Calculated properties

LuB2C (#55); r²SCAN+rVV10, from the Fermi surface; average plasma frequency ω_p: 4.17 eV